Computed values

Compound & Symmetry & Case & Theory & Remark & Result \\
\hline
TiNiSi2 & - & (100)-oriented slab, about 11 Å thick (on the ordered crystal's own axes) & PBEsol & - & electronic density of states near the Fermi level (within about 0.2 eV) 0.761 states/eV per atom \\
WNi2 & Immm, No. 71 & on the lattice of WPt2 & PBEsol+SOC & - & electronic density of states near the Fermi level (within about 0.2 eV) 0.829 states/eV per atom \\
Ta5Bi & Cmmm, No. 65 & - & BEEF-vdW & - & electronic density of states near the Fermi level (within about 0.2 eV) 0.729 states/eV per atom \\
Ag5Al & Cmmm, No. 65 & on the lattice of Pt5Al & r2SCAN+SOC & - & electronic density of states near the Fermi level (within about 0.2 eV) 0.268 states/eV per atom \\
RuYF6 & R-3m, No. 166 & - & WC & - & electronic density of states near the Fermi level (within about 0.2 eV) 0.816 states/eV per atom; near-EF spin polarization -99.95 %; maximum local spin moment 0.817 μB \\
BaCaZn & P4/mmm, No. 123 & - & LDA & - & electronic density of states near the Fermi level (within about 0.2 eV) 0.802 states/eV per atom \\
(11-20) AgCuZn2 surface & R-3m, No. 166 & 8.2 Å film & SOGGA & doubtful & electronic density of states near the Fermi level (within about 0.2 eV) 0.300 states/eV per atom \\
Sc2RuPd & P4/mmm, No. 123 & - & r2SCAN+SOC & - & electronic density of states near the Fermi level (within about 0.2 eV) 0.274 states/eV per atom \\
Hf2MnFeRu4 & I4/mmm & on the lattice of Ta2MnFeRu4 & r2SCAN & - & electronic density of states near the Fermi level (within about 0.2 eV) 0.526 states/eV per atom; near-EF spin polarization 63.92 %; maximum local spin moment 3.660 μB \\
SrPdRhGe2 & I-4m2 & on the lattice of CaPdRhGe2 & r2SCAN & - & electronic density of states near the Fermi level (within about 0.2 eV) 0.599 states/eV per atom; isotropically averaged Drude plasma energy 4.258 eV; in-plane Drude plasma frequency 4.195 eV; c-axis unscreened plasma energy 4.383 eV; ρ × λ (directional average) 13.51 10⁻¹⁶ Ω m²; ρλ figure of merit for basal-plane transport 12.37 10⁻¹⁶ Ω m² \\
(010) Ag2Te2Se surface & C2/m, No. 12 & 8.2 Å film & TASK & - & electronic density of states near the Fermi level (within about 0.2 eV) 0.346 states/eV per atom \\
Sn2ZrSe5Te & P3m1, No. 156 & - & LDA & - & electronic density of states near the Fermi level (within about 0.2 eV) 0.173 states/eV per atom \\
TaNbV2C3 & R3m, No. 160 & - & HSE12s & - & electronic density of states near the Fermi level (within about 0.2 eV) 0.370 states/eV per atom \\
Mn3Co3Ni2 & Immm, No. 71 & - & WC & - & electronic density of states near the Fermi level (within about 0.2 eV) 1.058 states/eV per atom; near-EF spin polarization 31.49 %; maximum local spin moment 2.677 μB \\
Hf2TaMn3 & R-3m, No. 166 & - & r2SCAN & - & electronic density of states near the Fermi level (within about 0.2 eV) 0.668 states/eV per atom; near-EF spin polarization -21.69 %; Voigt–Reuss–Hill shear modulus 73.40 GPa; Hill-averaged Young's modulus 184.8 GPa; elastic stiffness coefficient c11 250.6 GPa; elastic stiffness coefficient c12 62.60 GPa \\
Ti3V2C3N2 & I4/mmm, No. 139 & - & HSE06 & - & electronic density of states near the Fermi level (within about 0.2 eV) 0.330 states/eV per atom \\
AuPd4NiSn2 & Amm2, No. 38 & - & LDA & - & electronic density of states near the Fermi level (within about 0.2 eV) 0.457 states/eV per atom \\
Ta3Ru & Fm-3m & on the lattice of Ta3Nb & rev-vdW-DF2 & - & electronic density of states near the Fermi level (within about 0.2 eV) 0.709 states/eV per atom; average electron speed at the Fermi level 4.542 10⁵ m/s \\
ErHCl & R-3m, No. 166 & 2D sheet, 2 layers & r2SCAN+D3(BJ) & - & electronic density of states near the Fermi level (within about 0.2 eV) 2.082 states/eV per atom; near-EF spin polarization -97.16 %; maximum local spin moment 2.789 μB \\
Ni3Cu3Ga2 & Pmmm, No. 47 & +3% biaxial strain in the (010) plane, other dimensions held & HSE06 & - & electronic density of states near the Fermi level (within about 0.2 eV) 0.208 states/eV per atom \\
Na3CdF6 & R3, No. 146 & - & LDA & doubtful: the average over energy may be far from the value at the Fermi level itself, and can even change the other way & electronic density of states near the Fermi level (within about 0.2 eV) 1.030 states/eV per atom \\
cubic perovskite BaNbO3 & Pm-3m, No. 221 & at 5 GPa & HSE06 & - & electronic density of states near the Fermi level (within about 0.2 eV) 0.170 states/eV per atom \\
Ti2NbGe3 & P-6m2, No. 187 & - & PBEsol & - & electronic density of states near the Fermi level (within about 0.2 eV) 0.613 states/eV per atom; isotropically averaged Drude plasma energy 4.916 eV; in-plane Drude plasma frequency 5.647 eV; c-axis unscreened plasma energy 2.954 eV; ρ × λ (directional average) 11.47 10⁻¹⁶ Ω m²; ρλ figure of merit for basal-plane transport 8.870 10⁻¹⁶ Ω m² \\
(0001) Ni3Sn-type Ni3In surface & - & 6.2 Å film & PBEsol & - & electronic density of states near the Fermi level (within about 0.2 eV) 1.364 states/eV per atom; maximum local spin moment 0.344 μB \\
TiNbV4 & F-43m, No. 216 & - & HSE06 & - & electronic density of states near the Fermi level (within about 0.2 eV) 1.648 states/eV per atom \\
(110) Ti3Mo2Al surface & P4/mmm, No. 123 & 9.1 Å film & PBEsol & - & electronic density of states near the Fermi level (within about 0.2 eV) 1.159 states/eV per atom \\
CaLaGa4 & F-43m, No. 216 & on the lattice of CaLaAl4 & HSE06 & - & electronic density of states near the Fermi level (within about 0.2 eV) 0.487 states/eV per atom \\
Ca2HgNAs & P4/mmm, No. 123 & on the lattice of Ca2HgNSb & rVV10 & - & electronic density of states near the Fermi level (within about 0.2 eV) 0.343 states/eV per atom \\
Mg2Ni4AsP3 & Amm2, No. 38 & +3.6% shear strain between [100] and [001] & HSE06 & - & electronic density of states near the Fermi level (within about 0.2 eV) 0.294 states/eV per atom; E_strain 1.367 meV per atom; shear stress 0.936 GPa \\
Ta6CuP2 & P-62m, No. 189 & - & PBEsol & - & electronic density of states near the Fermi level (within about 0.2 eV) 0.712 states/eV per atom \\
TaZrCGe & P-6m2, No. 187 & - & rev-vdW-DF2 & - & electronic density of states near the Fermi level (within about 0.2 eV) 0.541 states/eV per atom \\
Ti5Mg3 & Cmmm, No. 65 & - & LDA & - & electronic density of states near the Fermi level (within about 0.2 eV) 1.449 states/eV per atom \\